compound & space group & method & Na-site bond length averaged over the 12 nearest neighbours [Å] \\
\hline
Na2HfCl4Br2 & #12 & DFT-HSE06 & 3.508 \\